LaCl₂I [P2₁/m, #11] by PBEsol => bulk modulus B_0 31 GPa
MgHg₂Se₃ [Imm2, #44], (010) slab, top layer HgSe, then MgSe, from the bulk band edges by HSE06 => surface IP 6.34 eV